Calculated properties

Compound; Symmetry; Case; Method; Electronic specific heat coefficient Cel/T [mJ/(mol K²)]
Hf3NbC2Si2; P3m1; -; PBEsol+DMFT; 9.776
Sc₂Ni₂Zn; Immm, #71; (010) in-plane biaxial strain of -2.25%; PBEsol+DMFT; 8.435
ordered Mn₂Ga₀.₅Al₀.₅; -; (100) thin film, ~8 Å thick ({110} of the parent tetragonal lattice), outermost Al replaced by Si; PBEsol+DMFT; 10.836
Nb₂W; I4/mmm, #139; -; PBEsol+DMFT; 7.728
NiGeN₂; P6₃/mmc, #194; -; PBEsol+DMFT; 2.840
Sc₂Pd₂Sn; P4/mbm, #127; (1 0 0) surface plane, 7.5 Å slab; PBEsol+DMFT; 5.230
nickel (Ni); R3̄m, #166; (0001) surface plane, 12.0 Å slab; PBEsol+DMFT; 27.54
ordered Hf₀.₅Zr₀.₅Fe₂; F4̄3m, #216; -1% strain applied along the [001] axis; PBEsol+DMFT; 26.502
V2ZnN; R-3m; on the lattice of Ti2ZnN; PBEsol+DMFT; 8.968
Ni₂Cu₂In₅Bi; P3m1, #156; -; PBEsol+DMFT; 9.35
corundum-type vanadium(III) oxide (V2O3); -; -; PBEsol+DMFT; 80.35
Rh₃Co₄Ni; Pm, #6; +6.75% shear deformation between [100] and [010]; PBEsol+DMFT; 82.00
W₂V₂S₅Te₃; Pm, #6; -; PBEsol+DMFT; 20.51
LaY2TiO; P4/mmm; -; PBEsol+DMFT; 17.890
Ta₈Zn; -; (110) thin film, approximately 14 Å thick, with Ti on the outermost Ta sites; PBEsol+DMFT; 49.122
Zr₂VMoGa₂; P4̄m2, #115; -; PBEsol+DMFT; 9.906
TaRh₃; -; (111) thin film, approximately 11 Å thick, with Pd on the outermost Rh sites; PBEsol+DMFT; 9.392
Hf₂Ti₃N₄; P3̄m1, #164; -; PBEsol+DMFT; 10.998
ReRh₂Al₃; P4/mmm, #123; -; PBEsol+DMFT; 9.162
NbTaSi₂C₄; P3m1, #156; -; PBEsol+DMFT; 7.048
Ti₂AgAl₃; Cmmm, #65; -; PBEsol+DMFT; 8.400
MgZr3Co2; P4/mmm; -; PBEsol+DMFT; 20.688
CaMo2O5; P21/m; -1.5% biaxial strain in the (100) plane; PBEsol+DMFT; 9.408
YTi₂Ge₄; Immm, #71; -; PBEsol+DMFT; 9.030